Calculated properties

r²SCAN+U run on triclinic RbCo(SO4)2 [No. 2] finished: n(O 2p) per atom summed over filled states = 4.9, centre of gravity of the occupied O 2p states with respect to the top of the valence band = -2.84 eV